Simulation summary

SrCoO2 (space group P3121); r²SCAN+U; cell volume V (Z = 3) 182.6 Å³
hafnium titanium nitride (HfTi$_{2}$N$_{3}$) (space group C2/m, No. 12); DFT (PBEsol); volume of the unit cell 241.4 Å³; number of formula units Z 4; volume per atom 10.06 Å³
magnesium cadmium zinc oxide (MgCdZnO$_{3}$) (space group P2$_{1}$, No. 4); MACE-MPA-0+D3(BJ) (machine-learned potential); unit cell volume 159.1 Å³; number of formula units Z 2
WMo$_{3}$ intermetallic (space group Immm, No. 71); DFT (PBEsol); unit-cell volume 123.4 Å³; number of formula units Z 2